1. YZn2AlGa (Pmm2): DFT-r2SCAN unit cell volume 180.4 Å³, number of atoms in the cell 10